Computed values

formula, functional, remark, result
P6/mmm LaGa2(0001) on P-62m CaP(10-10), r²SCAN+rVV10, this method failed a lab check: work of separation, work of separation 1.64 J/m²
Fm-3m Au(110) on P4/mcc NbTe4(110), r²SCAN+rVV10, -, work of separation 0.885 J/m²; shortest distance across 2.59 Å; contact potential 1.09 eV
"NaScO2 (0001) (R-3m)/Si (100) (Fd-3m) interface, lattice match 2", r²SCAN+rVV10, -, work of separation 0.415 J/m²; shortest distance across 2.94 Å; interface dipole -2.57 eV
Ta(110) on Ti-ended Ti2SnC(0001) (211 MAX structure), r²SCAN+rVV10, -, work of separation 4.66 J/m²; work of adhesion (at most twice the metal's surface energy) 4.66 J/m²; contact angle 51 degrees; spacing 2.46 Å
Ge (100) (Fd-3m)/SrTiN2 (001) (P4/nmm) interface, r²SCAN+rVV10, -, work of separation 1.83 J/m²; shortest distance across 2.01 Å; interface dipole 3.47 eV
LaTe (100) (Fm-3m)/SrCO3 (101) (Pnma) interface, r²SCAN+rVV10, this method failed a lab check: work of separation, work of separation 0.426 J/m²
CoSi2 (110) (Fm-3m)/K2PtS2 (011) (Immm) interface, r²SCAN+rVV10, this method failed a lab check: work of separation, work of separation 0.54 J/m²
Au(001) on KBr(110) (rock salt structure), r²SCAN+rVV10, this method failed a lab check: a work of adhesion's change between two substrates, work of separation 0.47 J/m²; work of adhesion (at most twice the metal's surface energy) 0.47 J/m²; contact angle 131 degrees
Ibam V6Si5(110) on Pnna BiTaO4(010), r²SCAN+rVV10, this method failed a lab check: work of separation, work of separation 1.00 J/m²
BaSrTi2O6 (110) (I4mm) [perovskite (100)]/Ag2ZnSnS4 (001) (I-42m) interface, r²SCAN+rVV10, -, work of separation 0.86 J/m²; shortest distance across 2.53 Å; interface dipole 0.16 eV
Ba2ZrO4 (001) (I4/mmm)/RbHoS2 (0001) (R-3m) interface, r²SCAN+rVV10, -, work of separation 0.26 J/m²; shortest distance across 2.74 Å; interface dipole 0.31 eV
Cmcm TaB(111) on I-4 ZnAl2Se4(100), r²SCAN+rVV10, this method failed a lab check: work of separation, work of separation 1.20 J/m²